In4Bi5AgAu6 in No. 69 / r²SCAN (remark: doubtful: it includes the strain energy of another functional's geometry) / energy of mixing from Au3Ag3In2 and Au3Bi3In2 in the Pmmm structure 30.92 meV/atom